| Formula | Symmetry | System | Functional | Remark | Result |
|---|---|---|---|---|---|
| cubic PbSn3Te4 | #221 | hole carriers | HSE06+SOC | - | thermoelectric power at 600 K and a carrier density of 1e+18 cm⁻³ 32 μV K⁻¹; thermoelectric power at 600 K and a carrier density of 1e+19 cm⁻³ 65 μV K⁻¹; thermoelectric power at 600 K and a carrier density of 1e+20 cm⁻³ 137 μV K⁻¹; thermoelectric power at 600 K and a carrier density of 1e+21 cm⁻³ 67 μV K⁻¹ |
| MnNi6Zn | P4/mmm | - | r²SCAN | - | elastic stiffness C11 340 GPa; elastic stiffness C12 72.4 GPa; elastic stiffness C13 161 GPa; elastic stiffness C33 256 GPa; elastic stiffness C44 136 GPa; elastic stiffness C66 51.3 GPa |
| COS | R3m | - | rev-vdW-DF2 | - | theoretical electronic band gap 4.5 eV |
| orthorhombic Ga3B2As5 | #44 | - | LDA | doubtful: it includes the strain energy of another functional's geometry | E_form -0.1 eV/atom |
| tetragonal Y2Ir4GaSn3 | #115 | - | r²SCAN | - | real permittivity ε′ at 633 nm 0.60; ε2 at 633 nm 16 |
| hexagonal CoRu3 | #187 | - | r²SCAN | - | bulk modulus K 291 GPa |
| a-W3Si2 | - | - | r²SCAN | a learned potential made the glass | cv (harmonic, 100 K) 0.111 J/g·K; cv (harmonic, 150 K) 0.145 J/g·K; cv (harmonic, 200 K) 0.165 J/g·K; cv (harmonic, 250 K) 0.177 J/g·K; cv (harmonic, 300 K) 0.184 J/g·K; cv (harmonic, 400 K) 0.193 J/g·K |
| rhombohedral GaSbO3 | #148 | point defect N_O | r2SCAN+rVV10, against HSE06's band edges | - | donor ionization energy ΔED from the conduction band edge 3.73 eV; EA − EV 1.63 eV; depth of the deepest nitrogen defect level 1.63 eV |
| tetragonal Pd9Sn2Bi | #123 | point defect Zn_Sn, 1/4 substitution | BEEF-vdW | - | substitution energy E_sub 0.4 eV |
| HfPt6Al | P4/mmm | - | r²SCAN | - | 5d-projected local density of states at the Fermi level per eV per hafnium atom 0.16; 5d-projected local density of states at the Fermi level per eV per platinum atom 0.53; 3p-projected local density of states at the Fermi level per eV per aluminum atom 0.13 |
| orthorhombic NaGe3P3 | #26 | - | r2SCAN+SOC | - | conductivity-to-relaxation-time ratio (undoped, a direction, 900 K) 0.0014 ×10¹⁸ per Ω m s; intrinsic b-axis conductivity per unit relaxation time (σb/τ) at T = 900 K 0.0010 ×10¹⁸ per Ω m s; intrinsic c-axis conductivity normalised by the relaxation time τ at 900 K 0.0017 ×10¹⁸ per Ω m s |
| tetragonal K4TeSe | #123 | - | HSE | - | E_form -1.2 eV/atom |
| tetragonal CrCoRh2 | #139 | - | r²SCAN | - | elastic stiffness C11 291 GPa; elastic stiffness C12 121 GPa; elastic stiffness C13 157 GPa; elastic stiffness C33 290 GPa; elastic stiffness C44 157 GPa; elastic stiffness C66 141 GPa |
| monoclinic C6H2N3O7Tl | #14 | - | r2SCAN+rVV10 | - | theoretical direct band gap 2.13 eV; theoretical E_gap with SO coupling 2.07 eV |
| trigonal KCrVCl6 | #163 | - | r2SCAN+U+rVV10 | - | n-type DOS effective mass 12 m_e; effective density of states for electrons at T = 300 K 1e+21 cm⁻³; energy separation to the next conduction band of the same spin 0.00 eV; energy separation to the opposite-spin conduction band minimum 1.39 eV; effective hole mass for density of states calculations 20 m_e; effective density of states in the valence band at 300 K 2.3e+21 cm⁻³ |
| orthorhombic BaSrMnSe3 | #63 | - | r2SCAN+rVV10 | - | electron effective mass along [100] 0.42 m_e; electron effective mass along b 0.68 m_e; c-axis electron effective mass 0.80 m_e |
| hexagonal LaPd2Bi | #194 | - | r²SCAN | - | E_form -0.8 eV/atom |
| monoclinic ZrO2 | #14 | (Al_Zr + Cl_O) complex | HSE | - | binding energy of the complex (energy cost of separating the pair) for (Al_Zr–Cl_O)⁰ from Al_Zr⁻¹ + Cl_O⁺¹ 1.77 eV; binding energy of the complex (energy cost of separating the pair) for (Al_Zr–Cl_O)⁻¹ from Al_Zr⁻¹ + Cl_O⁰ 1.55 eV |
| KMgF3 (110)/CuInS2 (110) interface | - | - | r2SCAN+rVV10 | - | W_sep 0.861 J/m²; shortest interatomic distance across the interface 2.24 Å; interface dipole -0.686 eV |
| Ce3Ru2Au2Si4 | Immm | - | r²SCAN | - | 5d-projected local density of states at the Fermi level per eV per cerium atom 0.59; 4f-projected local density of states at the Fermi level per eV per cerium atom 0.83; 4d-projected local density of states at the Fermi level per eV per ruthenium atom 0.32; 5d-projected local density of states at the Fermi level per eV per gold atom 0.071; 3p-projected local density of states at the Fermi level per eV per silicon atom 0.19 |
| rhombohedral Rh3IrB3 | #148 | iridium-193 Mössbauer spectra | r²SCAN | - | iridium isomer shift referenced to metallic iridium -0.46 mm/s |
| orthorhombic CaLaGa3S7 | #35 | - | r2SCAN+rVV10 | - | bulk modulus K 55 GPa |
| orthorhombic Sc6Ag2Al | #71 | - | r²SCAN | - | net spin moment 0.1 Bohr magnetons per atom |
| monoclinic Ra2PoO5 | #15 | - | r²SCAN | - | theoretical direct band gap 1.58 eV; theoretical E_gap with SO coupling 1.56 eV |
| triclinic Y2MoO3(SeO3)3 | #2 | point defect Zr_Y, 2i, frac. coords. 0.2 0.18 0.17, growth conditions minimizing the defect's E_form | r2SCAN with HSE06 band edges | further charges may be stable | E_form (EF at midgap) 0.40 eV |
| monoclinic BaVAs2O8 | #14 | (100) surface, top layer O, then O, O and BaAs | r2SCAN+U | - | local magnetic moment of the topmost V atoms 0.70 μB |
| Ag5Al2 | P-1 | - | r²SCAN | - | real permittivity ε′ at 633 nm -12; ε2 at 633 nm 13 |
| tetragonal Li3Hg2In3Te8 | #81 | - | GGA-PBEsol | - | hole conductivity effective mass (directional harmonic mean) 0.248 m_e; polycrystalline shear modulus in the Voigt-Reuss-Hill approximation 11.14 GPa; aggregate Young's modulus Y (VRH) 29.64 GPa; elastic stiffness constant C11 37.55 GPa; elastic stiffness constant C12 23.62 GPa |
| monoclinic La6PS5 | #12 | - | r2SCAN+rVV10 | metallic, and in good metals electrons carry most of the heat | K/μ 1.89; speed of longitudinal sound waves 5.13 km s⁻¹; shear sound velocity 2.86 km s⁻¹; vm 3.18 km s⁻¹; Debye temperature (ΘD) 321 K; amorphous limit of the lattice thermal conductivity 0.69 W/(m K) |
| hexagonal Hf2GeN | #194 | using the Ti2GeN cell parameters | r²SCAN | - | phonon-limited basal-plane resistivity at 300 K 9.779 μΩ cm; phonon-limited electrical resistivity ρc at 300 K 18.49 μΩ cm; λep 0.432; electronic MFP λe (T = 300 K) 9.279 nm |
| Ba2TaSnO6 | P4/mmm | +0.75% uniaxial strain along [110] | MACE-MPA-0 (machine-learned potential) | - | lowest ω_opt(Γ) (< 0 if imaginary) -75.31 1/cm |
| melilite-type Ho2Be2SiO7 | - | - | r²SCAN | - | Frohlich constant for electrons 2.23; electron polaron binding energy 164 meV; electron polaron mass 0.92 m_e; mean energy of the longitudinal polar phonons 71 meV |